Calculated properties

## LuRhAu2 in P4/mmm
HSE results
remark: without LO-TO splitting
highest optical phonon frequency at Γ: 159 cm-1

## W2MoTe2Se4 in P-6m2
r2SCAN+rVV10 and r2SCAN results
mean LO phonon frequency ω_LO: 31 meV

## KRaSiO3(OH) in P2_1
r²SCAN results
volume: 16 A^3/atom

## Na3NbO4 in Pmn2_1
r2SCAN+U results
crystallographic density D_x: 2.99 g/cm³
signed distance to the hull of all other phases (positive above): 44 meV/atom
experiment: Na3NbO4 (form A, monoclinic, C2/m): density 3.84 g/cm³ (X-ray density, Z = 8, X-ray powder diffraction)

## InGa2P2Sb in Cm, in the InGa2As2Sb lattice
r²SCAN results
nearest-neighbor distance averaged over all atoms: 2.517 angstrom
mean distance between the phosphorus site and the 4 closest atoms: 2.539 angstrom

## Ag7SbSe6 in R3
r²SCAN results
closest Ag–Se contact distance: 2.66 angstrom
closest Sb–Se contact distance: 2.74 angstrom

## ZrRuNiMg in F-43m
GGA-PBEsol results
lowest optical phonon frequency at Γ (imaginary shown as negative): 169.9 cm-1
λ: 0.135
300 K electron mean free path: 13.79 nm

## ordered CaMg0.75Cd0.25AsI in P-3m1
HSE results
calculated E_gap: 2.2 eV